Computed values

DFT-r2SCAN run on OsAsTe (P21/c, monoclinic) finished: nearest-neighbour Os–As distance = 2.44 Å, nearest-neighbour Os–Te distance = 2.67 Å
DFT-r2SCAN run on CaYNi4Si4 (P4/mmm) finished: net magnetic moment μ = 0.00 Bohr magnetons per atom
DFT-r2SCAN run on Y3CrS6 (Pnnm), at 600 K finished: median heat-carrier MFP = 7.7 nm, median group velocity of heat-carrying phonons = 2.8 km/s, median phonon scattering time for heat-carrying modes = 2.8 ps
DFT-HSE06 run on xenotime-type ScAsO4 finished: calculated min. direct gap = 6.00 eV
r2SCAN+rVV10 run on Hg3UBr6 (Pnnm, orthorhombic) finished: net magnetic moment μ = 0.00 Bohr magnetons per atom
r2SCAN+rVV10 run on C12H17OP (P21, monoclinic) finished: 46 component of the elastic stiffness tensor in Voigt notation = 2.3 GPa
DFT-HSE06 run on YScO2Se (P21/m, monoclinic), N incorporated on the O sublattice (N_O), site 2e at 0.97 0.25 0.1 finished: transition level (+/-) above E_v = 0.54 eV, transition level (+/-) below E_c = 2.71 eV
DFT-HSE06 run on CaPtGaAl2 (I4mm, tetragonal) finished: calculated energy gap = 0.00 eV
PET-OMat-S (machine-learned potential) run on Al6PSb5 (Pmm2, orthorhombic) finished: Debye temperature derived from elastic moduli = 300.9 K
DFT-r2SCAN run on Hf2FeCo3 (R-3m, rhombohedral) finished: unscreened plasma energy of the conduction electrons = 3.30 eV, minimum Drude plasma frequency over polarization directions = 3.22 eV, position of the lowest plasmon resonance = 18.05 eV, plasmonic figure of merit −ε′/ε″ at 633 nm = 0.01, solar absorptance of an opaque sample = 40 %, VLT (10 nm film) = 15 %
DFT-r2SCAN run on olivine Mg2GeO4, O 1s core level, reference: IrO2, in space group 136 finished: core-level binding energy referenced to the VBM = 528.52 eV, chemical shift of the core level = -1.48 eV, initial-state shift = -3.86 eV, core-level shift due to final-state effects = 2.39 eV
DFT-r2SCAN run on Ag5InSn (P4/mmm) finished: (ρλ)_max (worst transport axis) = 10.5 ×10⁻¹⁶ Ω m²
r2SCAN + spin-orbit coupling run on AgCuSbO4 (Imma, orthorhombic) finished: spin magnetization = 0.13 T
DFT-r2SCAN run on W2SiO6 (P1), no spin finished: E_f = -2.33 eV/atom
DFT-r2SCAN run on Cu4AuSi (Imma) finished: calculated energy gap = 0.00 eV
r2SCAN with HSE06 band edges run on film of TaN on InAs(001) (remark: this method failed a lab check: a barrier's change between two contacts on one III–V crystal; this method failed a lab check: a barrier's change between two nitrides or other such compounds on Si or Ge) finished: electron injection barrier = -0.07 eV, hole injection barrier = 0.32 eV
DFT-r2SCAN run on Sr15SnNb8O24N8 (Cm) finished: mean atomic volume = 14.9 Å³/atom
DFT-r2SCAN run on AgGaGeO4 (I-4, tetragonal), at 600 K finished: median heat-carrier MFP = 5.5 nm, median group velocity of heat-carrying phonons = 1.8 km/s, median phonon scattering time for heat-carrying modes = 3.0 ps
DFT-HSE06 run on Ba3In4O9 (R3, rhombohedral) finished: calculated energy gap = 3.12 eV
r2SCAN with HSE06 band edges run on Ag2Ga2SeS3 (C2), V on Ga's site finished: free-to-bound emission linewidth at 300 K (electron capture in charge state +1) = 0.26 eV
vdW-DF-cx run on HfPt2Ni (P4/mmm, tetragonal) finished: density of states within about 0.4 eV of the Fermi energy = 0.290 states/eV per atom
r2SCAN+rVV10 run on Rb2CaCdP2 (Ibam) finished: energy separation between the two highest valence bands = 0.18 eV
DFT-r2SCAN run on Ba2Zn3Ga5 (P-4m2) finished: unscreened plasma energy of the conduction electrons = 4.67 eV, minimum Drude plasma frequency over polarization directions = 3.63 eV, position of the lowest plasmon resonance = 11.53 eV, plasmonic figure of merit −ε′/ε″ at 633 nm = 0.24, solar absorptance of an opaque sample = 37 %, VLT (10 nm film) = 22 %
r2SCAN+rVV10 run on Am(H2SO4)2(HSO4)2 (P-1) finished: average Bader charge of Am = 1.72 e, average Bader charge of H = 0.67 e, average Bader charge of S = 4.06 e, average Bader charge of O = -1.38 e